Computed values

hybrid DFT (HSE06) predicts that triclinic Ti₂ON₂ (space group P1) has a calculated electronic band gap of 2.10 eV.
hybrid DFT (HSE06) predicts that FeCo2 (space group C2/m) has a calculated electronic band gap of 0.00 eV.